Simulation summary

1. CaPd3Al5 [Cmcm]: DFT (r2SCAN) energy above the convex hull 95 meV atom⁻¹, cohesive energy per atom 4.28 eV atom⁻¹, N(E_F) 0.33 per eV per atom, γ_bare 7.11 mJ/(mol K²), mass density 4.98 g/cm3
2. BaPdRuO6 [P312]: DFT (r2SCAN) energy above the convex hull 43 meV atom⁻¹, cohesive energy per atom 4.61 eV atom⁻¹, N(E_F) 0.31 per eV per atom, γ_bare 6.48 mJ/(mol K²), mass density 5.45 g/cm3
3. KPu4Cl12 [Im-3]: r2SCAN+U energy above the convex hull 63 meV atom⁻¹, N(E_F) 0.59 per eV per atom, γ_bare 23.6 mJ/(mol K²), mass density 4.16 g/cm3, electronic density of states N(E_F) with SO coupling 0.66 per eV per atom
4. Sr2AgAu3Ge4 [P-4m2]: DFT (r2SCAN) energy above the convex hull 17 meV atom⁻¹, cohesive energy per atom 3.69 eV atom⁻¹, N(E_F) 0.35 per eV per atom, γ_bare 8.4 mJ/(mol K²), mass density 8.99 g/cm3, formation energy per atom including spin-orbit coupling -0.486 eV atom⁻¹
5. GeSe2F5 [C2/m]: r2SCAN+rVV10 energy above the convex hull 32 meV atom⁻¹, cohesive energy per atom 3.61 eV atom⁻¹, N(E_F) 0.12 per eV per atom, γ_bare 2.24 mJ/(mol K²), mass density 4.24 g/cm3
6. Sc4Ni2Ir [R-3m]: DFT (r2SCAN) energy above the convex hull 46 meV atom⁻¹, cohesive energy per atom 5.24 eV atom⁻¹, N(E_F) 0.42 per eV per atom, γ_bare 7.00 mJ/(mol K²), mass density 6.51 g/cm3, formation energy per atom including spin-orbit coupling -0.591 eV atom⁻¹
7. ScMnFe4 [F-43m]: DFT (r2SCAN) energy above the convex hull 71 meV atom⁻¹, cohesive energy per atom 4.33 eV atom⁻¹, N(E_F) 1.28 per eV per atom, γ_bare 18.18 mJ/(mol K²), mass density 6.39 g/cm3
8. Ba2Pd6AuP [C2/m]: DFT (r2SCAN) energy above the convex hull 27 meV atom⁻¹, cohesive energy per atom 4.20 eV atom⁻¹, N(E_F) 0.30 per eV per atom, γ_bare 7.1 mJ/(mol K²), mass density 8.74 g/cm3, formation energy per atom including spin-orbit coupling -0.655 eV atom⁻¹